With hybrid DFT (HSE06), we obtain for Bi1 Li1 Sr1 (space group P-6m2) a unit cell volume of 90.87 Å³, a number of atoms in the cell of 3 and a volume per atom of 30.29 Å³.
Calculations on HfGeS4 (space group Cmc21) with r2SCAN+rVV10 yield a unit cell volume of 518.6 Å³, a number of atoms in the cell of 24 and a volume per atom of 21.61 Å³.
With hybrid DFT (HSE06), we obtain for Al3 Co3 Li3 Nb2 Ta1 (space group Cc) (remark: doubtful: the cell isn't fully relaxed) a unit cell volume of 635.4 Å³ and a number of formula units Z of 4.
Calculations on Ge1 Ta1 Y1 (space group P4/nmm) with DFT (r2SCAN) yield a unit cell volume (Z = 2) of 126.6 Å³ and a volume per atom of 21.10 Å³.
With SevenNet-0 (machine-learned potential), we obtain for Ba2CaRuO6 (space group Fm-3m) (remark: not the ground state) a unit cell volume (Z = 4) of 602.1 Å³.
Calculations on Al1 Co1 Sb1 Zr6 (space group P-62m) with DFT (PBEsol) yield a unit cell volume of 361.8 Å³ and a number of formula units Z of 2.
With DFT (r2SCAN), we obtain for Am2 Ba1 Co1 S5 (space group I4/mcm) a unit cell volume (36 atoms) of 811.1 Å³ and a volume per atom of 22.53 Å³.
Calculations on Ag2 Ga1 Te3 (space group Cc) with r2SCAN+rVV10 yield a unit cell volume (24 atoms) of 726.2 Å³.
With DFT (r2SCAN), we obtain for C1 N1 (space group Pnnm) a unit cell volume of 49.20 Å³ and a number of formula units Z of 4.
With MACE-MPA-0 (machine-learned potential), we obtain for CsRb2TcO4 (space group I-42m) a unit cell volume of 370.7 Å³, a number of atoms in the cell of 16 and a volume per atom of 23.17 Å³.
Calculations on Mo2 O5 Zn1 (space group Cc) with DFT (r2SCAN) yield a unit cell volume (Z = 4) of 354.9 Å³ and a volume per atom of 11.09 Å³.
With DFT (PBEsol), we obtain for Hf2 O6 Sn1 Sr1 (space group P4/mmm) a unit cell volume of 137.3 Å³ and a number of formula units Z of 1.
Calculations on Au8 Bi3 La1 (space group R3m) with DFT (r2SCAN) yield a unit cell volume (hexagonal axes) of 787.7 Å³ and a number of atoms in the cell of 36.
With r2SCAN+rVV10, we obtain for Hf2 Mo1 S4 Se4 Ta1 (space group C2/m) (remark: not the ground state) a unit cell volume of 539.9 Å³ and a number of formula units Z of 2.
Calculations on Y5SbBi4 (space group Immm) with SevenNet-l3i5 (machine-learned potential) yield a unit cell volume (Z = 2) of 630.8 Å³.
Calculations on Fe1 Mn1 Ni1 Pt1 (space group Pmmm) with AM05 yield a unit cell volume of 48.12 Å³ and a number of atoms in the cell of 4.
Calculations on Ga5 Ir3 La2 (space group Ibam) with DFT (r2SCAN) yield a unit cell volume of 758.0 Å³, a number of formula units Z of 4 and a volume per atom of 18.95 Å³.
Calculations on Hf1 N3 Ti2 (space group I4/mmm) with MACE-MPA-0 (machine-learned potential) yield a unit cell volume (12 atoms) of 125.3 Å³.
With DFT (r2SCAN), we obtain for Pb4HgTe5 (space group I4/mmm) a unit cell volume of 674.4 Å³ and a number of formula units Z of 2.
With DFT (r2SCAN), we obtain for N8 Si5 Sr2 (space group Pmn2_1) a unit cell volume of 362.4 Å³, a number of atoms in the cell of 30 and a volume per atom of 12.08 Å³.
Calculations on Mo1 Se1 Te3 W1 (space group P-6m2) with rev-vdW-DF2 yield a unit cell volume of 289.3 Å³ and a number of atoms in the cell of 12.
With DFT (PBEsol), we obtain for MgLa3Y2 (space group P4/mmm) a unit cell volume of 191.5 Å³ and a number of atoms in the cell of 6.
Calculations on C1 Hf4 P5 Zr2 (space group Cm) with DFT (PBEsol) yield a unit cell volume (24 atoms) of 401.4 Å³.
With PBE+D3, we obtain for Zn2Al3 (space group Immm) a unit cell volume of 155.0 Å³ and a number of formula units Z of 2.